Computed values

With r2SCAN shifted to the HSE06 gap, we obtain for NaRuO2F2 (space group P21/c) a long-wavelength refractive index of 2.65, an electronic dielectric constant of 7.05, a real refractive index (589 nm) of 4.04, a Δn(λ → ∞) of 1.028, an optical birefringence at 589 nm of 2.918 and a direct absorption onset at α = 1 μm⁻¹ of 1.92 eV. Calculations on CdInSnBr5 (space group C2/c) with r2SCAN+rVV10 yield an average net Bader charge per Cd atom of 1.03 e, an average net Bader charge per In atom of 0.77 e, an average net Bader charge per Sn atom of 1.21 e and an average net Bader charge per Br atom of -0.60 e.